compound; symmetry; theory; electron effective mass along [010] [m0]; electron effective mass along c [m0]
Rb2LiNpS4; P2/m; r2SCAN+rVV10; 4.2; 17